{"compound": "amorphous 34.2Al2O3–65.8TiO2 (mol%)", "method": "r2SCAN+rVV10", "remark": "a learned potential made the glass", "mass density ρ_m [g cm⁻³]": 3.582, "Young modulus [GPa]": 144.758, "average cation coordination": 5.127, "avg. bond length [Å]": 1.883, "formation energy per atom [eV per atom]": -3.247}
{"compound": "TiVMoO6", "space_group": "P42nm", "method": "r2SCAN+U", "mass per unit volume [g cm⁻³]": 5.02}
{"compound": "aluminum titanium sulfide Al2TiS4", "space_group": "P-4m2", "method": "r2SCAN+rVV10", "mass per unit volume [g cm⁻³]": 3.03, "formation energy with respect to competing phases [meV/atom]": 48, "cohesive energy per atom [eV per atom]": 4.87, "electronic density of states at the Fermi level N(E_F) [per eV per atom]": 0.07}
{"compound": "thulium ruthenium germanide Tm3Ru2Ge3", "space_group": "Cmcm", "method": "DFT (r2SCAN)", "mass per unit volume [g cm⁻³]": 9.99, "formation energy with respect to competing phases [meV/atom]": -13, "electronic density of states at the Fermi level N(E_F) [per eV per atom]": 0.35}
{"compound": "Cu2GeO4", "space_group": "C2/m", "method": "r2SCAN+U", "mass per unit volume [g cm⁻³]": 5.87, "formation energy with respect to competing phases [meV/atom]": 100}
{"compound": "nickel oxide NiO2", "space_group": "R-3m", "method": "r2SCAN+U", "mass per unit volume [g cm⁻³]": 4.89}
{"compound": "Ho2O2Te", "space_group": "I4/mmm", "method": "r2SCAN+rVV10", "mass per unit volume [g cm⁻³]": 8.81, "formation energy with respect to competing phases [meV/atom]": -136}
{"compound": "YGeTe3", "space_group": "P-31m", "method": "DFT (r2SCAN)", "mass per unit volume [g cm⁻³]": 5.10, "formation energy with respect to competing phases [meV/atom]": -14, "cohesive energy per atom [eV per atom]": 3.85}
{"compound": "RbCoF3", "space_group": "P4/mmm", "method": "DFT (r2SCAN)", "mass per unit volume [g cm⁻³]": 4.872, "average nearest-neighbour interatomic distance [Å]": 2.213, "lattice parameter a [Å]": 4.080, "c-axis length [Å]": 4.124, "average distance from the Rb site to its 12 nearest neighbors [Å]": 2.895, "expt.": "RbCoF3 (perovskite (cubic), Pm-3m): density 4.757 g/cm³ (295 K, X-ray)"}
{"compound": "a-Sb32Si7Te61", "method": "r2SCAN+rVV10", "remark": "a learned potential made the glass", "dens. [g cm⁻³]": 5.58}
{"compound": "lutetium gold antimonide Lu3Au3Sb4", "space_group": "I-43d", "method": "DFT (r2SCAN)", "mass per unit volume [g cm⁻³]": 11.34, "formation energy with respect to competing phases [meV/atom]": -11, "cohesive energy per atom [eV per atom]": 4.13}
{"compound": "B15PN16", "space_group": "C2", "method": "HSE06+D3", "mass per unit volume [g cm⁻³]": 2.40, "formation energy with respect to competing phases [meV/atom]": 71}
{"compound": "copper iron molybdenum oxide CuFe2Mo3O12", "space_group": "P-1", "method": "r2SCAN+U", "mass per unit volume [g cm⁻³]": 3.74, "formation energy with respect to competing phases [meV/atom]": 36}
{"compound": "manganese titanium oxide Mn5Ti4O18", "space_group": "P-1", "method": "DFT (r2SCAN)", "mass per unit volume [g cm⁻³]": 4.52, "formation energy with respect to competing phases [meV/atom]": 38, "cohesive energy per atom [eV per atom]": 5.74}
{"compound": "Ti-Mo compound Ti3Mo5", "space_group": "Im-3m", "method": "DFT (r2SCAN)", "mass per unit volume [g cm⁻³]": 8.262, "average nearest-neighbour interatomic distance [Å]": 2.730, "lattice parameter a [Å]": 6.304, "average distance from the Ti site to its 8 nearest neighbors [Å]": 2.730}
{"compound": "ErNi2Ge2", "space_group": "I4/mmm", "method": "DFT (r2SCAN)", "mass per unit volume [g cm⁻³]": 9.15, "formation energy with respect to competing phases [meV/atom]": -38, "electronic density of states at the Fermi level N(E_F) [per eV per atom]": 0.60}